Calculated properties

We ran r2SCAN on MgZn4S5 in I-4m2 and found that its conduction-band effective mass is 0.21 mₑ.
We ran HSE06 + SOC on electron carriers in ordered Mg0.5Zn0.5Se in P3m1, #156 and found that its maximum S²σ/τ at 600 K for abs(S) ≥ 100 μV/K is 4.2 ×10¹⁰ W/(m K² s).
When A15 AlMo3 is calculated with r2SCAN, the room-temperature resistivity is 21.0 μΩ·cm. When it is measured, the resistivity is 45.9 μΩ cm (293 K).
We ran HSE06 on GeIn2Li2Se6 in Cc, #9 and found that its calculated smallest direct band-gap energy Eg,dir is 2.16 eV and its calculated energy gap including spin-orbit interaction is 2.11 eV. In experiments on it, the band gap is 2.3 eV.
When Mn12P7Th2 in P-6, #174 is calculated with r2SCAN, the electronic density of states N(EF) with SO coupling is 0.52 per eV per atom.
We ran r2SCAN+rVV10 on Na4Ba3P4 in Immm and found that its elastic shear modulus is 27 GPa and its Young's modulus is 65 GPa.
When WRhPd in Cmcm is calculated with r2SCAN, the σ_abs/V for a small spherical nanoparticle in water at λ = 400–700 nm is 8.0 μm²/μm³ and the σ_abs/V for a small spherical nanoparticle in water at λ = 700–1350 nm is 3.6 μm²/μm³.
When Br6NpPd in C2/m, #12 is calculated with r2SCAN+rVV10, the magnetization M is 0.00 μB/atom.
When BAs(111)B on a HfSiO4(100) substrate is calculated with r2SCAN+rVV10, the work of separation W_sep is 0.903 J/m^2, the shortest interatomic distance across the interface is 1.35 Å and the interface dipole Δ is 1.19 eV.
When ZrRhSb in F-43m is calculated with r2SCAN, the density of states effective mass for electrons is 3.6 mₑ, the NC (300 K) is 1.7e+20 cm⁻³, the gap to the next-higher conduction band is 0.22 eV, the hole effective mass mp* is 0.57 mₑ, the hole density-of-states effective mass is 1.9 mₑ and the valence band effective density of states Nv at 300 K is 6.4e+19 cm⁻³.
We ran r2SCAN+rVV10 on TaTe2 in Pnma, #62 and found that its interband part of Im ε(ω) at a photon energy of 3 eV is 10 and its interband part of Im ε(ω) at a photon energy of 5 eV is 12.
We ran r2SCAN+rVV10 on ordered YTe0.5Se0.5 in P63/mmc, #194 and found that its first-neighbor distance r(Y–Se) is 2.83 Å and its first-neighbor distance r(Y–Te) is 3.12 Å.
We ran r2SCAN on Rh5Sc4Zr in P4/mmm, #123 and found that its unscreened intraband plasma energy is 4.27 eV, its minimum Drude plasma frequency over polarization directions is 4.02 eV, its lowest plasmon energy is 10.91 eV, its −ε1/ε2 at 633 nm is 0.39, its solar absorptance at zero transmittance is 42 % and its visible transmittance T_vis at a film thickness of 10 nm is 43 %.
We ran r2SCAN on delta-NTa and found that its adhesion energy per unit area on GaN(10−10) from r2SCAN DFT is 3.53 J/m^2.
We ran r2SCAN on AgAlCuZr in F-43m, #216 and found that its elastic stiffness constant C11 is 156 GPa, its elastic stiffness constant C12 is 120 GPa and its elastic stiffness constant C44 is 57.1 GPa.
When LaOsRhB2 in F222 is calculated with r2SCAN, the orbital-resolved DOS at EF for La 5d (eV⁻¹ per La atom) is 0.33, the orbital-resolved DOS at EF for La 4f (eV⁻¹ per La atom) is 0.050, the orbital-resolved DOS at EF for Os 5d (eV⁻¹ per Os atom) is 0.26, the orbital-resolved DOS at EF for Rh 4d (eV⁻¹ per Rh atom) is 0.22 and the orbital-resolved DOS at EF for B 2p (eV⁻¹ per B atom) is 0.13.
We ran r2SCAN on MgH4C4O6 in C2/c and found that its effective electron mass at 8° to the [10−1] direction is 2.2 mₑ, its electron effective mass me* along the b direction is 4.4 mₑ and its electron effective mass at 21° from the normal to the bc plane is 11 mₑ.
We ran r2SCAN on Ge2LaPd in Cmcm, #63 and found that its room-temperature resistivity is 30.0 μΩ·cm.
We ran PBEsol on Fe13Si3 in Pm-3m, #221 and found that its minority-spin electron-phonon coupling constant λ is 0.25 and its minority-spin transport electron-phonon coupling constant is 0.28.
When Cd3SeTe2 in P63mc, #186 is calculated with r2SCAN, the lowest zone-center optical phonon frequency (negative if imaginary) is 18.73 1/cm, the average lattice thermal conductivity at 300 K is 3.947 W/mK, the in-plane (⊥ c) lattice thermal conductivity at 300 K is 4.116 W/mK, the c-axis lattice thermal conductivity at 300 K is 3.611 W/mK and the mean κ_lat of the monoisotopic crystal at T = 300 K is 4.000 W/mK.
We ran AM05 on CMoTi in R-3m, #166 (remark: doubtful: it includes the strain energy of another functional's geometry) and found that its formation energy from the elements is -0.46 eV/atom.
We ran Meep, on r2SCAN on alpha-ThSi2-type LaSi2 and found that its photomask dense-line image contrast is 93.1 % and its two-pitch best-focus delta of the mask is 10.3 nm.
We ran SCAN+rVV10 on Hg2I4BrCl in P1 and found that its HgI2Cl–HgI2Br mixing energy (P1 endmembers as reference) is 1.296 meV atom⁻¹.
When inyoite (CaB3O3(OH)5·4H2O) is calculated with LAK, the C33 is 54.1 GPa, the C44 is 21.6 GPa and the C66 is 13.9 GPa.
When a (110)-oriented bixbyite O3Y2 surface (YO2 termination above O, 2 Y, O, YO2 and YO3, from the bulk band edges) is calculated with r2SCAN, the surface electron affinity is 0.64 eV. As measured, O3Y2 (Ia-3) has a surface electron affinity of 1.84 eV.
When MnSn2Y in Pbam, #55 is calculated with r2SCAN, the electronic density of states N(EF) with SO coupling is 0.45 per eV per atom.
When CuRhV6 in Pm-3, #200 is calculated with r2SCAN, the elastic shear modulus is 97.4 GPa, the Young's modulus is 254 GPa, the Poisson's ratio σ is 0.30, the crystal density is 7.50 g/cc, the bulk modulus is 215 GPa and the universal anisotropy factor AU is 0.36.
We ran r2SCAN on Ga6RhRu5 in Immm, #71 and found that its magnetisation μ0M is 0.034 T and its spin polarization ratio at the Fermi level is -18 %.
When In2Se3 in Cc, #9 is calculated with r2SCAN+rVV10, the largest phonon frequency in the Brillouin zone is 249 1/cm, the maximum longitudinal phonon frequency at the Gamma point is 249 1/cm, the phonon band center is 133 1/cm, the Debye temperature from the first moment of the phonon density of states is 255 K, the widest gap in the phonon density of states is 39 1/cm and the zero-point energy correction is 24.7 meV atom⁻¹.
We ran PBEsol on CdPbSSe in P3m1, #156 (same cell size and shape as CdHgSSe) and found that its lowest zone-center optical phonon frequency (negative if imaginary) is -39.62 1/cm.
We ran r2SCAN+rVV10 on HfSe2(0001) on a TeO2(110) substrate and found that its work of separation W_sep is 0.197 J/m^2, its shortest interatomic distance across the interface is 3.40 Å and its interface dipole Δ is -0.104 eV.
When ilmenite-type CuVO3 in R-3 is calculated with r2SCAN + SOC (remark: The undoped crystal's own electrons and holes change the coefficient by 10 μV/K or more up to 10¹⁹ per cm³ at 600 K and up to 10²⁰ at 900 K, and the second set's often at heavier doping and lower temperature too. Those values, of which some even have their sign reversed, hang on the gap, and on giving electrons and holes the same relaxation time. r2SCAN usually makes a gap too narrow. HSE06 gives these bands a gap of 1.43 eV), the electrical conductivity per relaxation time σ/τ of the undoped material at 600 K is 0.036 ×10¹⁸ per Ω m s and the electrical conductivity per relaxation time σ/τ of the undoped material at 900 K is 0.48 ×10¹⁸ per Ω m s.